antifluorite Mg$_2$C (-0.75% biaxial strain parallel to (001)) was studied in rSCAN, where its calculated bandgap equals 1.00 eV.
an I$\bar{4}$2d MgGeP$_2$(001)/I$\bar{4}$3m Li$_3$NbO$_4$(100) junction was studied in r2SCAN+rVV10, where its shortest interfacial contact distance equals 1.73 Å.
CaHfAs$_2$ (space group R$\bar{3}$m) was studied in r2SCAN meta-GGA, where its bulk modulus K equals 78 GPa.
ordered MgS$_{0.8}$Te$_{0.2}$ (space group I$\bar{4}$m2) was studied in DFT-LDA, where its Debye temperature derived from elastic moduli equals 290.3 K.